Computed values

Al5P3As2 in I-4m2 by PET-OMat-S (machine-learned potential) -> volume of the unit cell (20 atoms) 437.8 Å³, volume per atom 21.89 Å³
Ti6CoCu in I4/mmm by DFT-r2SCAN -> unit-cell volume (16 atoms) 247.2 Å³, volume per atom 15.45 Å³
KNaLiPS4 in I-4 by DFT-r2SCAN -> cell volume V 366.4 Å³, number of formula units Z 2
Au2CuPbS4 in I-42m by DFT-HSE06 -> volume of the unit cell 361.1 Å³, number of atoms in the cell 16, volume per atom 22.57 Å³
Ba5Sb2OSe in P4/mmm by r2SCAN+rVV10 -> cell volume (Z = 1) 330.3 Å³, volume per atom 36.70 Å³
MgMnGeO4 in P4_122 by r2SCAN+U -> volume of the conventional unit cell (28 atoms) 301.3 Å³, volume per atom 10.76 Å³
ZrNb in Pmm2 by BEEF-vdW -> volume of the conventional unit cell 163.8 Å³, number of formula units Z 4, volume per atom 20.47 Å³
Pb2CaAsBr2Cl in P4/mmm by OFR2 -> unit cell volume (Z = 1) 214.2 Å³
CrICl in Pmmn by r2SCAN+rVV10 -> unit cell volume 174.2 Å³, number of formula units Z 2
Sc2RhPt in P4/mmm by r2SCAN-L -> cell volume V (4 atoms) 69.34 Å³, volume per atom 17.34 Å³
In2Al3AsBi4 in R3m by vdW-DF2 -> cell volume (hexagonal axes) 1105 Å³, number of atoms in the cell 30
Bi2Mn2O7 in I-42d by r2SCAN+U -> volume of the conventional unit cell 528.9 Å³, number of atoms in the cell 44, volume per atom 12.02 Å³
Ba3(BO3)P in P6_3/mmc by DFT-r2SCAN -> unit cell volume 358.7 Å³, number of atoms in the cell 16
alpha-elemental tin by AM05 -> unit-cell volume (8 atoms) 281.4 Å³, volume per atom 35.18 Å³
MgTaAu2 in P4/mmm by DFT-PBEsol -> cell volume 68.21 Å³, number of atoms in the cell 4, volume per atom 17.05 Å³
Ba4Nb9HO16 in Cmmm by DFT-r2SCAN -> conventional cell volume (120 atoms) 1613 Å³
CaHSCl in P6_3mc by r2SCAN+rVV10 -> cell volume V 182.3 Å³, number of atoms in the cell 8
WC-type MoN in P-6m2 by DFT-r2SCAN -> conventional cell volume (Z = 1) 20.15 Å³
Ni3PtAs8 in R-3 by SevenNet-l3i5 (machine-learned potential) -> unit-cell volume (hexagonal axes) 603.8 Å³, number of formula units Z 3, volume per atom 16.77 Å³
ZrMoO4 in P21/c by DFT-r2SCAN -> unit cell volume (24 atoms) 274.8 Å³
Ca2YTe3 in P-3m1 by DFT-PBEsol -> volume of the conventional unit cell (6 atoms) 178.7 Å³
B2 NbRu in Pm-3m by TPSS -> unit cell volume 31.79 Å³, number of formula units Z 1
CoIn2 in Fddd by HSE12s -> volume of the conventional unit cell (48 atoms) 853.8 Å³
Mg3Pt7 in C2/m by DFT-r2SCAN -> conventional cell volume 305.8 Å³, number of atoms in the cell 20, volume per atom 15.29 Å³
Ca2Zn2SiGe in P-6m2 by DFT-HSE06 -> volume of the unit cell 130.2 Å³, number of formula units Z 1
zirconium orthosilicate in I4_1/amd by DFT-PBE -> cell volume V (Z = 4) 268.8 Å³
In5P2As2Sb in Imm2 by GFN1-xTB (tight binding) -> volume of the unit cell (20 atoms) 569.0 Å³
Mg4Rh5Zn in P4/mmm by DFT-r2SCAN -> cell volume V (10 atoms) 144.6 Å³
CsAuAgCl3 in Ama2 by PET-MAD-S 1.6 (machine-learned potential) -> volume of the conventional unit cell (Z = 4) 730.1 Å³
A-type Y2O3 in P-3m1 by DFT (LDA) -> conventional cell volume (5 atoms) 63.87 Å³
Sc2PdAu in Fm-3m by DFT-r2SCAN -> conventional cell volume (Z = 4) 298.1 Å³, volume per atom 18.63 Å³
wurtzite indium(III) antimonide by PET-OMat-S (machine-learned potential) -> conventional cell volume (4 atoms) 146.1 Å³, volume per atom 36.52 Å³